{"formula": "tetragonal KNaSmTaO5", "sg": "P4/nmm, #129", "xc": "r²SCAN", "1D u_rms(K) at 0 K [Å]": 0.068, "1D u_rms(Na) at 0 K [Å]": 0.058, "1D u_rms(Sm) at 0 K [Å]": 0.032, "1D u_rms(Ta) at 0 K [Å]": 0.029, "1D u_rms(O) at 0 K [Å]": 0.059}
{"formula": "rhombohedral Cs3Y2Br9", "sg": "R-3c, #167", "xc": "r2SCAN+rVV10", "1D u_rms(Cs) at 0 K [Å]": 0.055, "1D u_rms(Y) at 0 K [Å]": 0.044, "1D u_rms(Br) at 0 K [Å]": 0.057}
{"formula": "Ti3GaC2 MAX phase", "xc": "r²SCAN", "1D u_rms(Ti) at 0 K [Å]": 0.036, "1D u_rms(Ga) at 0 K [Å]": 0.046, "1D u_rms(C) at 0 K [Å]": 0.050}
{"formula": "monoclinic MnPSe4", "sg": "C2/m, #12", "xc": "r2SCAN+rVV10", "1D u_rms(Mn) at 0 K [Å]": 0.041, "1D u_rms(P) at 0 K [Å]": 0.051, "1D u_rms(Se) at 0 K [Å]": 0.042}
{"formula": "triclinic SrSe2O5", "sg": "P-1, #2", "xc": "r²SCAN", "1D u_rms(Sr) at 0 K [Å]": 0.042, "1D u_rms(Se) at 0 K [Å]": 0.042, "1D u_rms(O) at 0 K [Å]": 0.066}
{"formula": "ZrAl3-type Pd3In", "sg": "I4/mmm", "xc": "r²SCAN", "1D u_rms(Pd) at 0 K [Å]": 0.037, "1D u_rms(In) at 0 K [Å]": 0.036}
{"formula": "orthorhombic CsErSiS4", "sg": "P2_12_12_1, #19", "xc": "r2SCAN+rVV10", "1D u_rms(Cs) at 0 K [Å]": 0.051, "1D u_rms(Er) at 0 K [Å]": 0.036, "1D u_rms(Si) at 0 K [Å]": 0.048, "1D u_rms(S) at 0 K [Å]": 0.054}
{"formula": "tetragonal ZnBeSe2", "sg": "I-42d, #122", "xc": "r²SCAN", "1D u_rms(Zn) at 0 K [Å]": 0.046, "1D u_rms(Be) at 0 K [Å]": 0.069, "1D u_rms(Se) at 0 K [Å]": 0.040}
{"formula": "trigonal BaPdIrO6", "sg": "P312, #149", "xc": "r²SCAN", "1D u_rms(Ba) at 0 K [Å]": 0.039, "1D u_rms(Pd) at 0 K [Å]": 0.032, "1D u_rms(Ir) at 0 K [Å]": 0.028, "1D u_rms(O) at 0 K [Å]": 0.058}
{"formula": "D03 TaW3", "xc": "r²SCAN", "1D u_rms(Ta) at 0 K [Å]": 0.025, "1D u_rms(W) at 0 K [Å]": 0.025}
{"formula": "monoclinic KMnF4", "sg": "P2_1/c, #14", "xc": "r2SCAN+U", "1D u_rms(K) at 0 K [Å]": 0.062, "1D u_rms(Mn) at 0 K [Å]": 0.042, "1D u_rms(F) at 0 K [Å]": 0.069}
{"formula": "Rb2Mn3Se4", "sg": "Ibam", "xc": "r2SCAN+rVV10", "1D u_rms(Rb) at 0 K [Å]": 0.055, "1D u_rms(Mn) at 0 K [Å]": 0.049, "1D u_rms(Se) at 0 K [Å]": 0.047}